Calculated properties

formula, symmetry, functional, result
CrZr3S6, R-3, r²SCAN, plasma frequency ωp 2.16 eV; √⟨v_F²⟩ 3.70 ×10⁵ m/s; bulk resistivity × electron mean free path 40.3 ×10⁻¹⁶ Ω m²; plasma frequency along the direction where it is lowest 0.66 eV; maximum plasma energy ħω_p 2.60 eV; ρλ product along the best axis 27.8 ×10⁻¹⁶ Ω m²
HfIrAu, I4mm, r²SCAN, plasma frequency ωp 2.60 eV; √⟨v_F²⟩ 3.14 ×10⁵ m/s; bulk resistivity × electron mean free path 24.8 ×10⁻¹⁶ Ω m²; plasma frequency along the direction where it is lowest 2.13 eV; maximum plasma energy ħω_p 2.81 eV; ρλ product along the best axis 21.7 ×10⁻¹⁶ Ω m²
monoclinic Ca3Pd4Al7, "C2/m, #12", r²SCAN, plasma frequency ωp 4.01 eV; √⟨v_F²⟩ 5.80 ×10⁵ m/s; bulk resistivity × electron mean free path 18.8 ×10⁻¹⁶ Ω m²; plasma frequency along the direction where it is lowest 2.69 eV; maximum plasma energy ħω_p 5.00 eV; ρλ product along the best axis 12.5 ×10⁻¹⁶ Ω m²
hexagonal Nb4ZnC2As, "P-6m2, #187", r²SCAN, plasma frequency ωp 3.17 eV; √⟨v_F²⟩ 4.11 ×10⁵ m/s; bulk resistivity × electron mean free path 21.3 ×10⁻¹⁶ Ω m²; plasma frequency along the direction where it is lowest 3.14 eV; maximum plasma energy ħω_p 3.24 eV; ρλ product along the best axis 20.5 ×10⁻¹⁶ Ω m²
monoclinic Ba3Zn5, "C2/m, #12", r²SCAN, plasma frequency ωp 1.96 eV; √⟨v_F²⟩ 2.80 ×10⁵ m/s; bulk resistivity × electron mean free path 38.6 ×10⁻¹⁶ Ω m²; plasma frequency along the direction where it is lowest 1.47 eV; maximum plasma energy ħω_p 2.58 eV; ρλ product along the best axis 24.8 ×10⁻¹⁶ Ω m²
hexagonal Ca3Pd2In3Ge, "P-62m, #189", r²SCAN, plasma frequency ωp 3.59 eV; √⟨v_F²⟩ 6.04 ×10⁵ m/s; bulk resistivity × electron mean free path 24.8 ×10⁻¹⁶ Ω m²; plasma frequency along the direction where it is lowest 3.53 eV; maximum plasma energy ħω_p 3.71 eV; ρλ product along the best axis 23.7 ×10⁻¹⁶ Ω m²
tetragonal Ta3Ru4Ga, "P4/mmm, #123", r²SCAN, plasma frequency ωp 4.00 eV; √⟨v_F²⟩ 3.45 ×10⁵ m/s; bulk resistivity × electron mean free path 11.5 ×10⁻¹⁶ Ω m²; plasma frequency along the direction where it is lowest 3.94 eV; maximum plasma energy ħω_p 4.10 eV; ρλ product along the best axis 9.87 ×10⁻¹⁶ Ω m²
orthorhombic V5Ru6Zn, "Immm, #71", r²SCAN, plasma frequency ωp 3.53 eV; √⟨v_F²⟩ 2.98 ×10⁵ m/s; bulk resistivity × electron mean free path 13.0 ×10⁻¹⁶ Ω m²; plasma frequency along the direction where it is lowest 3.30 eV; maximum plasma energy ħω_p 3.84 eV; ρλ product along the best axis 11.2 ×10⁻¹⁶ Ω m²
rhombohedral FrAmTe2, "R-3m, #166", r2SCAN+rVV10, plasma frequency ωp 1.60 eV; √⟨v_F²⟩ 2.29 ×10⁵ m/s; bulk resistivity × electron mean free path 49.3 ×10⁻¹⁶ Ω m²; plasma frequency along the direction where it is lowest 0.59 eV; maximum plasma energy ħω_p 1.91 eV; ρλ product along the best axis 35.9 ×10⁻¹⁶ Ω m²
tetragonal Hf3Zn2, "P4/mmm, #123", r²SCAN, plasma frequency ωp 2.74 eV; √⟨v_F²⟩ 3.32 ×10⁵ m/s; bulk resistivity × electron mean free path 24.6 ×10⁻¹⁶ Ω m²; plasma frequency along the direction where it is lowest 1.25 eV; maximum plasma energy ħω_p 3.24 eV; ρλ product along the best axis 18.4 ×10⁻¹⁶ Ω m²
hexagonal Nb2CuGa3, "P63/mmc, #194", r²SCAN, plasma frequency ωp 2.50 eV; √⟨v_F²⟩ 4.14 ×10⁵ m/s; bulk resistivity × electron mean free path 34.1 ×10⁻¹⁶ Ω m²; plasma frequency along the direction where it is lowest 2.09 eV; maximum plasma energy ħω_p 3.16 eV; ρλ product along the best axis 22.3 ×10⁻¹⁶ Ω m²
CaRh2PdC, P4/mmm, r²SCAN, plasma frequency ωp 3.41 eV; √⟨v_F²⟩ 6.11 ×10⁵ m/s; bulk resistivity × electron mean free path 27.6 ×10⁻¹⁶ Ω m²; plasma frequency along the direction where it is lowest 3.06 eV; maximum plasma energy ħω_p 3.56 eV; ρλ product along the best axis 23.7 ×10⁻¹⁶ Ω m²
Ti6WRh5, Cmmm, r²SCAN, plasma frequency ωp 4.03 eV; √⟨v_F²⟩ 3.18 ×10⁵ m/s; bulk resistivity × electron mean free path 10.4 ×10⁻¹⁶ Ω m²; plasma frequency along the direction where it is lowest 3.58 eV; maximum plasma energy ħω_p 4.79 eV; ρλ product along the best axis 7.61 ×10⁻¹⁶ Ω m²
cubic Sc6In2ON, "Fm-3m, #225", r²SCAN, plasma frequency ωp 2.92 eV; √⟨v_F²⟩ 3.06 ×10⁵ m/s; bulk resistivity × electron mean free path 18.6 ×10⁻¹⁶ Ω m²
Ca6Rh2Ag, Immm, r²SCAN, plasma frequency ωp 2.44 eV; √⟨v_F²⟩ 3.59 ×10⁵ m/s; bulk resistivity × electron mean free path 31.6 ×10⁻¹⁶ Ω m²; plasma frequency along the direction where it is lowest 2.25 eV; maximum plasma energy ħω_p 2.61 eV; ρλ product along the best axis 28.2 ×10⁻¹⁶ Ω m²
orthorhombic Ca2Pt2Si, "Fdd2, #43", r²SCAN, plasma frequency ωp 2.79 eV; √⟨v_F²⟩ 4.27 ×10⁵ m/s; bulk resistivity × electron mean free path 30.2 ×10⁻¹⁶ Ω m²; plasma frequency along the direction where it is lowest 1.54 eV; maximum plasma energy ħω_p 3.86 eV; ρλ product along the best axis 18.0 ×10⁻¹⁶ Ω m²
rhombohedral Sr2Ag12Ga5, "R-3m, #166", r²SCAN, plasma frequency ωp 3.98 eV; √⟨v_F²⟩ 6.51 ×10⁵ m/s; bulk resistivity × electron mean free path 21.8 ×10⁻¹⁶ Ω m²; plasma frequency along the direction where it is lowest 3.85 eV; maximum plasma energy ħω_p 4.24 eV; ρλ product along the best axis 20.2 ×10⁻¹⁶ Ω m²
orthorhombic Sc6RhPd2, "Immm, #71", r²SCAN, plasma frequency ωp 1.62 eV; √⟨v_F²⟩ 1.61 ×10⁵ m/s; bulk resistivity × electron mean free path 34.1 ×10⁻¹⁶ Ω m²; plasma frequency along the direction where it is lowest 1.44 eV; maximum plasma energy ħω_p 1.71 eV; ρλ product along the best axis 29.7 ×10⁻¹⁶ Ω m²
monoclinic Ag4In2Al, "Cm, #8", r²SCAN, plasma frequency ωp 6.98 eV; √⟨v_F²⟩ 11.0 ×10⁵ m/s; bulk resistivity × electron mean free path 11.8 ×10⁻¹⁶ Ω m²; plasma frequency along the direction where it is lowest 6.52 eV; maximum plasma energy ħω_p 7.31 eV; ρλ product along the best axis 10.3 ×10⁻¹⁶ Ω m²
cubic NbMnFeSn, "F-43m, #216", r²SCAN, plasma frequency ωp 2.47 eV; √⟨v_F²⟩ 3.18 ×10⁵ m/s; bulk resistivity × electron mean free path 26.5 ×10⁻¹⁶ Ω m²
tetragonal CoPtCu, "P4/nmm, #129", r²SCAN, plasma frequency ωp 6.60 eV; √⟨v_F²⟩ 6.32 ×10⁵ m/s; bulk resistivity × electron mean free path 8.18 ×10⁻¹⁶ Ω m²; plasma frequency along the direction where it is lowest 5.86 eV; maximum plasma energy ħω_p 6.94 eV; ρλ product along the best axis 6.89 ×10⁻¹⁶ Ω m²
orthorhombic Sr2CuIn, "Amm2, #38", r²SCAN, plasma frequency ωp 3.74 eV; √⟨v_F²⟩ 4.78 ×10⁵ m/s; bulk resistivity × electron mean free path 18.3 ×10⁻¹⁶ Ω m²; plasma frequency along the direction where it is lowest 2.06 eV; maximum plasma energy ħω_p 5.13 eV; ρλ product along the best axis 10.9 ×10⁻¹⁶ Ω m²
orthorhombic Mg8PdCu2, "Immm, #71", r²SCAN, plasma frequency ωp 6.09 eV; √⟨v_F²⟩ 8.84 ×10⁵ m/s; bulk resistivity × electron mean free path 12.3 ×10⁻¹⁶ Ω m²; plasma frequency along the direction where it is lowest 5.58 eV; maximum plasma energy ħω_p 6.87 eV; ρλ product along the best axis 10.3 ×10⁻¹⁶ Ω m²
cubic YRhBi, "F-43m, #216", r²SCAN, plasma frequency ωp 4.26 eV; √⟨v_F²⟩ 4.24 ×10⁵ m/s; bulk resistivity × electron mean free path 12.4 ×10⁻¹⁶ Ω m²
monoclinic MgPt4P6, "C2/c, #15", r²SCAN, plasma frequency ωp 1.12 eV; √⟨v_F²⟩ 3.12 ×10⁵ m/s; bulk resistivity × electron mean free path 126 ×10⁻¹⁶ Ω m²; plasma frequency along the direction where it is lowest 0.90 eV; maximum plasma energy ħω_p 1.22 eV; ρλ product along the best axis 107 ×10⁻¹⁶ Ω m²
orthorhombic PtZn3, "Pmmn, #59", r²SCAN, plasma frequency ωp 6.76 eV; √⟨v_F²⟩ 9.40 ×10⁵ m/s; bulk resistivity × electron mean free path 10.9 ×10⁻¹⁶ Ω m²; plasma frequency along the direction where it is lowest 5.59 eV; maximum plasma energy ħω_p 8.45 eV; ρλ product along the best axis 7.50 ×10⁻¹⁶ Ω m²
tetragonal CaZr4Ru5, "P4/mmm, #123", r²SCAN, plasma frequency ωp 4.69 eV; √⟨v_F²⟩ 6.86 ×10⁵ m/s; bulk resistivity × electron mean free path 15.8 ×10⁻¹⁶ Ω m²; plasma frequency along the direction where it is lowest 3.53 eV; maximum plasma energy ħω_p 5.17 eV; ρλ product along the best axis 13.3 ×10⁻¹⁶ Ω m²
RhPt2, Immm, r²SCAN, plasma frequency ωp 7.17 eV; √⟨v_F²⟩ 5.12 ×10⁵ m/s; bulk resistivity × electron mean free path 5.73 ×10⁻¹⁶ Ω m²; plasma frequency along the direction where it is lowest 6.95 eV; maximum plasma energy ħω_p 7.52 eV; ρλ product along the best axis 5.11 ×10⁻¹⁶ Ω m²
La5GeBi4, I4/m, r2SCAN+rVV10, plasma frequency ωp 2.55 eV; √⟨v_F²⟩ 3.92 ×10⁵ m/s; bulk resistivity × electron mean free path 32.1 ×10⁻¹⁶ Ω m²; plasma frequency along the direction where it is lowest 2.43 eV; maximum plasma energy ħω_p 2.78 eV; ρλ product along the best axis 26.2 ×10⁻¹⁶ Ω m²
tetragonal Sr2AuAl7, "P-4m2, #115", r²SCAN, plasma frequency ωp 4.02 eV; √⟨v_F²⟩ 7.55 ×10⁵ m/s; bulk resistivity × electron mean free path 24.6 ×10⁻¹⁶ Ω m²; plasma frequency along the direction where it is lowest 1.60 eV; maximum plasma energy ħω_p 4.79 eV; ρλ product along the best axis 17.8 ×10⁻¹⁶ Ω m²
orthorhombic Cu3Zn4Ga, "Pmma, #51", r²SCAN, plasma frequency ωp 7.32 eV; √⟨v_F²⟩ 11.1 ×10⁵ m/s; bulk resistivity × electron mean free path 10.7 ×10⁻¹⁶ Ω m²; plasma frequency along the direction where it is lowest 6.69 eV; maximum plasma energy ħω_p 8.14 eV; ρλ product along the best axis 9.31 ×10⁻¹⁶ Ω m²
cubic Ca3Ag8, "Im-3m, #229", r²SCAN, plasma frequency ωp 3.74 eV; √⟨v_F²⟩ 5.60 ×10⁵ m/s; bulk resistivity × electron mean free path 20.9 ×10⁻¹⁶ Ω m²